DFT results

| Formula | Symmetry | Theory | Result |
|---|---|---|---|
| Zn3Hg3S4Se2 | P3m1 | Stillinger-Weber (force field) | unit cell volume (12 atoms) 280.7 Å³; volume per atom 23.39 Å³ |
| Cu2SiTe3 | Pnma | r2SCAN+rVV10 | unit cell volume (24 atoms) 613.0 Å³; volume per atom 25.54 Å³ |
| antiperovskite K3OI | - | DFT-LDA | volume of the unit cell 136.1 Å³; number of atoms in the cell 5 |
| InAgAu2Co | P3m1 | r2SCAN meta-GGA | volume of the conventional unit cell (5 atoms) 94.50 Å³ |
| P2S3 | C2 | r2SCAN+rVV10 | unit cell volume 462.8 Å³; number of formula units Z 4 |
| Sn3C5Si4 | P3m1 | PET-MAD-S 1.6 (machine-learned potential) | unit cell volume (12 atoms) 176.5 Å³ |
| NaAlS2 | Pna21 | r2SCAN meta-GGA | unit cell volume 365.8 Å³; number of atoms in the cell 16; volume per atom 22.86 Å³ |
| Sc2Ba3F12 | Immm | r2SCAN meta-GGA | cell volume (34 atoms) 587.5 Å³ |
| ordered Hf0.5Zr0.5N | P-6m2 | PW91 | unit cell volume (4 atoms) 48.05 Å³ |
| BeZnSi2N4 | Pc | r2SCAN meta-GGA | unit cell volume 148.8 Å³; number of atoms in the cell 16 |
| Ga6P4AsSb | P3m1 | PET-OMAD-S (machine-learned potential) | unit cell volume 261.2 Å³; number of atoms in the cell 12 |
| δ2-MoN | - | r2SCAN meta-GGA | volume of the unit cell 40.02 Å³; number of formula units Z 2 |